DFT results

Crystal & Symmetry & Functional & Remark & Result \\
\hline
HgZn5Te6 & Cm & PET-MAD-S 1.6 (machine-learned potential) & - & volume of the unit cell (24 atoms) 709.4 Å³ \\
Li$_{2}$Pd$_{5}$In$_{2}$ & P4/mmm, tetragonal & DFT-r2SCAN & - & cell volume 279.7 Å³; number of formula units Z 2; volume per atom 15.54 Å³ \\
BaSeI & C2/m, monoclinic & r²SCANh & - & unit cell volume 477.1 Å³; number of atoms in the cell 12 \\
Ba2Sr(PO4)2 & R-3m & DFT-r2SCAN & - & volume of the conventional unit cell (hexagonal axes) 553.4 Å³; number of formula units Z 3 \\
rutile IrO$_{2}$ & - & DFT-PBEsol & - & unit-cell volume 63.65 Å³; number of formula units Z 2 \\
TiZrC2 & P4/mmm & DFT-PBE & - & conventional cell volume 46.95 Å³; number of formula units Z 1 \\
Sc10Ga3Te3 & P-62m & r²SCAN+rVV10 & - & conventional cell volume (Z = 1) 343.0 Å³ \\
SrMnPb$_{2}$ & I4/mmm, tetragonal & DFT (LDA) & not the ground state & unit cell volume (Z = 4) 433.0 Å³ \\
Y$_{2}$Si$_{2}$O$_{7}$ & P2$_{1}$/m, monoclinic & MACE-MPA-0 (machine-learned potential) & - & unit cell volume (Z = 2) 293.6 Å³ \\
YSi & P2$_{1}$/m, monoclinic & DFT-r2SCAN & - & cell volume 868.8 Å³; number of formula units Z 20 \\
ScTiRu & Pmmm & r²SCAN-L & - & volume of the unit cell 205.6 Å³; number of atoms in the cell 12; volume per atom 17.14 Å³ \\
WMoMnB$_{2}$ & Cmmm, orthorhombic & DFT-PBEsol & - & conventional cell volume (Z = 4) 207.6 Å³ \\
Cu3MoO6 & P1 & DFT-r2SCAN & - & unit cell volume (Z = 1) 108.8 Å³; volume per atom 10.88 Å³ \\
PdCo$_{2}$PtIn$_{2}$ & P3m1, trigonal & r²SCAN+rVV10 & - & cell volume 93.45 Å³; number of atoms in the cell 6; volume per atom 15.57 Å³ \\
TaIrCoAl & P4mm, tetragonal & DFT (LDA) & - & cell volume 53.18 Å³; number of formula units Z 1 \\
tetragonal MoTiLi$_2$O$_6$ & P4/mmm, #123 & DFT-r2SCAN & - & unit cell volume (Z = 1) 112.3 Å³ \\
ordered Mg$_{0.25}$Cd$_{0.25}$Zn$_{0.25}$Hg$_{0.25}$S & Pmm2, orthorhombic & PET-OMAD-S (machine-learned potential) & - & volume of the unit cell 182.6 Å³; number of atoms in the cell 8; volume per atom 22.83 Å³ \\
Hf2VN3 & P-3m1 & DFT-PBEsol & doubtful & unit cell volume (6 atoms) 62.48 Å³; volume per atom 10.41 Å³ \\
PdAu$_{3}$N & Pm$\bar{3}$m, cubic & SevenNet-l3i5 (machine-learned potential) & - & unit-cell volume (Z = 1) 77.91 Å³ \\
Mn$_{2}$Ga & I4/mmm, tetragonal & DFT-r2SCAN & - & cell volume V (Z = 2) 87.06 Å³; volume per atom 14.51 Å³ \\
Cu$_{2}$HgSnS$_{2}$Te$_{2}$ & Fmm2, orthorhombic & DFT-r2SCAN & - & unit cell volume 820.1 Å³; number of formula units Z 4; volume per atom 25.63 Å³ \\
Ca$_{2}$Pd$_{3}$Ge & R$\bar{3}$m, rhombohedral & DFT-r2SCAN & - & cell volume V (hexagonal axes, 18 atoms) 336.3 Å³; volume per atom 18.68 Å³ \\
CaMgCuGe$_{2}$ & I$\bar{4}$m2, tetragonal & DFT-r2SCAN & - & volume of the conventional unit cell 193.1 Å³; number of formula units Z 2 \\
Bi$_{4}$Al$_{7}$CrO$_{18}$ & P2, monoclinic & DFT-r2SCAN & - & conventional cell volume 363.0 Å³; number of atoms in the cell 30; volume per atom 12.10 Å³ \\